Computed values

Within r2SCAN meta-GGA, In3Ga2P2As3 (Imm2) (-2.4% biaxial strain in the (010) plane) is found to have a strain-induced change in total energy of 12.96 meV/atom and an average in-plane stress (tensile positive) of -3.460 GPa. Within TM, HfTi2SiC4 (P3m1) (under biaxial strain of +0.8% in the (0001) plane) is found to have a strain-induced change in total energy of 1.092 meV/atom and an average in-plane stress (tensile positive) of 1.703 GPa. Within optB86b-vdW, zinc-blende GaSb (F-43m) (+2% biaxial strain in the (001) plane, other dimensions held) is found to have a strain-induced change in total energy of 7.526 meV/atom and an average in-plane stress (tensile positive) of 1.982 GPa. In2GaTe2Se (P-3m1) (under biaxial strain of +3% in the (11-20) plane) was studied in HSE06 hybrid DFT, where its strain-induced change in total energy equals 10.98 meV/atom and its average in-plane stress (tensile positive) equals 2.243 GPa. Within PET-OMat-S (machine-learned potential), InBSb2 (P-4m2) (-1% uniaxial strain along [100]) is found to have a strain-induced change in total energy of 0.326 meV/atom and a σ_uniaxial (tensile > 0) of -0.383 GPa. Within DFT (PBEsol), CdZn4SeTe4 (R3m) (under biaxial strain of +1.2% in the (10-10) plane) is found to have a strain-induced change in total energy of 2.179 meV/atom and an average in-plane stress (tensile positive) of 1.030 GPa. the tin sulfide SnS2 (Fd-3m) (-2.4% [001] uniaxial strain) was studied in r2SCAN meta-GGA, where its strain-induced change in total energy equals 2.241 meV/atom and its σ_uniaxial (tensile > 0) equals -1.251 GPa. the Mn-Ni-Zn compound MnNi6Zn (P-6m2) (-3.6% [1-100] uniaxial strain) was studied in MACE-MPA-0 (machine-learned potential), where its strain-induced change in total energy equals 8.653 meV/atom and its σ_uniaxial (tensile > 0) equals -6.672 GPa. the Sc-Zn-Ga compound Sc3Zn2Ga (P-3m1) (under biaxial strain of -1.6% in the (0001) plane) was studied in PET-OMat-S (machine-learned potential), where its strain-induced change in total energy equals 5.974 meV/atom and its average in-plane stress (tensile positive) equals -3.270 GPa. the strontium platinum cobalt silicide Sr2PtCoSi2 (P-4m2) (biaxially strained by +1.6% in the (001) plane, cell otherwise fixed) was studied in r2SCAN meta-GGA (remark: doubtful), where its strain-induced change in total energy equals 5.050 meV/atom. Within SevenNet-l3i5 (machine-learned potential), the zinc oxide ZnO2 (Pa-3) (under biaxial strain of -1.5% in the (001) plane) is found to have a strain-induced change in total energy of 3.006 meV/atom and an average in-plane stress (tensile positive) of -3.253 GPa. Cs2KRbCa4Sb4 (I4mm) (uniaxially strained by -1.5% along [100], zero transverse strain) was studied in vdW-DF-cx, where its strain-induced change in total energy equals 1.130 meV/atom and its σ_uniaxial (tensile > 0) equals -0.599 GPa. B2 NiAl (+6.75% shear, axes [001] and [110]) was studied in PET-OMAD-S (machine-learned potential), where its strain-induced change in total energy equals 19.05 meV/atom and its shear stress equals 7.780 GPa. the barium sulfide BaS2 (I4/mcm) (under biaxial strain of +0.5% in the (001) plane) was studied in vdW-DF2, where its strain-induced change in total energy equals 0.341 meV/atom and its average in-plane stress (tensile positive) equals 0.443 GPa. SiO2 (P6322) (-2.4% [0001] uniaxial strain) was studied in non-SCC DFTB (tight binding), where its strain-induced change in total energy equals 6.027 meV/atom and its σ_uniaxial (tensile > 0) equals -5.378 GPa. Zr2NbCo2 (Immm) (+2.4% biaxial strain in the (001) plane) was studied in MACE-MPA-0 (machine-learned potential), where its strain-induced change in total energy equals 14.30 meV/atom and its average in-plane stress (tensile positive) equals 5.329 GPa.